r2SCANh, of the electrons alone, at long wavelengths predicts that KMgBO3 in P213 has a birefringence of 0.000 and a refractive index of 1.527.
PBEsol predicts that ZnInPO in Pmc21 has a density of states within about 0.4 eV of the Fermi level of 0.104 states/eV per atom.
HSE06 + spin-orbit coupling predicts that p-type carriers in half-Heusler MgCuBi has a Seebeck coefficient at 600 K (doping 1e+18 per cm³) of -5 μV/K, a Seebeck coefficient at 600 K (doping 1e+19 per cm³) of -5 μV/K, a Seebeck coefficient at 600 K (doping 1e+20 per cm³) of -5 μV/K and a Seebeck coefficient at 600 K (doping 1e+21 per cm³) of -1 μV/K.
PBEsol predicts that AgAuN2O6 in P2, monoclinic has a calculated smallest direct gap of 1.385 eV.
B3LYP predicts that monazite-type calcium selenate has a calculated widest gap near the Fermi level of 5.883 eV and a calculated gap between filled and empty levels of 5.883 eV.
HSE06 predicts that lead(II) sulfate in Pnma, orthorhombic has a calculated least direct gap of 5.88 eV, a calculated band gap with spin-orbit coupling of 5.21 eV and a calculated least direct gap with spin-orbit coupling of 5.24 eV.
PET-OMat-S (machine-learned potential) predicts that Mn3Co4Ga in P4/mmm has a formation energy of -0.14 eV per atom.
r2SCAN+rVV10 and r2SCAN gives fluorite-type strontium chloride a strongest infrared line of 147 cm-1, a strongest infrared line's intensity of 452 km/mol, a total infrared intensity of 452 km/mol and a highest polar longitudinal frequency of 233 cm-1. In experiments on it, the zone-centre LO phonon is 228 cm⁻¹ (fluorite, single crystal, infrared).
r2SCAN predicts that Ba2Fe2OS2F2 in I4/mmm, tetragonal has a mean Bader charge (Ba) of 1.60 e, a mean Bader charge (Fe) of 1.20 e, a mean Bader charge (O) of -1.35 e, a mean Bader charge (S) of -1.28 e and a mean Bader charge (F) of -0.85 e.
r2SCAN gives CaYPuO6 in P-31c, trigonal a magnetisation of 0.088 T.
r2SCAN predicts that K2Al2O(PO4)2 in P-1 has an energy above hull of 18 meV/atom, a cohesive energy of 5.52 eV/atom and a density of 2.54 g/cm³.
PBEsol gives Cr2Ni5Pt in I4/mmm a formation energy of -0.04 eV per atom.
r2SCAN gives Sr2In3 in Fdd2, orthorhombic a volume of 32.0 Å³ per atom.
r2SCAN predicts that the 119Sn Mössbauer parameters of La4AlSnO in Cmcm, orthorhombic has an isomer shift against CaSnO3 or SnO2 (Sn) of 1.84 mm/s, a quadrupole splitting (Sn) of 0.52 mm/s, a field gradient Vzz (Sn) of -5.69 ×10²¹ V/m² and a field gradient's asymmetry (Sn) of 0.80.
r2SCAN gives NbWAl6 in P4/mmm, tetragonal a states at the Fermi level of 0.38 per eV per atom.
r2SCAN+rVV10 predicts that Sr5Mg8Hg4PbAs12 in C2/m has a formation energy of -0.85 eV per atom.
PBEsol predicts that CoNi2Ga in P4/mmm, tetragonal (-3% strain along [001], no Poisson relaxation) has a lowest optical phonon at the zone centre (negative if imaginary) of 182.5 cm⁻¹.
r2SCAN predicts that Sc3Ga4 in Immm, orthorhombic has an elastic constant (C11) of 84.9 GPa, an elastic constant (C12) of 68.9 GPa, an elastic constant (C13) of 59.1 GPa, an elastic constant (C22) of 185 GPa, an elastic constant (C23) of 37.8 GPa and an elastic constant (C33) of 191 GPa.
r2SCAN predicts that IrTlPbH6 in P3m1 has a formation energy of -0.01 eV per atom.
LDA predicts that α-nitrogen (N) (under 1 GPa) (remark: doubtful: the result may have an error that comes from the set-up or the analysis) has a lowest optical phonon at the zone centre (negative if imaginary) of -33.95 cm⁻¹.
GW (G0W0 from HSE06) predicts that BaPt2P3 in P21/c has a calculated band gap of 0.53 eV.
r2SCAN predicts that ScHf3Fe8 in R3m, rhombohedral has a magnetisation of 0.96 T and a spin polarisation at Fermi level of 4 %.
r2SCAN + spin-orbit coupling gives n-type conduction in CuInGeSe4 in I-4, tetragonal a Seebeck coefficient at 900 K (doping 1e+18 per cm³) of -459 μV/K, a Seebeck coefficient at 900 K (doping 1e+19 per cm³) of -278 μV/K, a Seebeck coefficient at 900 K (doping 1e+20 per cm³) of -158 μV/K and a Seebeck coefficient at 900 K (doping 1e+21 per cm³) of -101 μV/K.
r2SCAN+U+rVV10 predicts that CuHAsO4·H2O in P-1, triclinic has an electrons per atom (filled shells, As 4p) of 1.2, a band centre from the valence band top (filled shells, As 4p) of -5.27 eV, an electrons per atom (filled shells, O 2p) of 5.0 and a band centre from the valence band top (filled shells, O 2p) of -3.32 eV.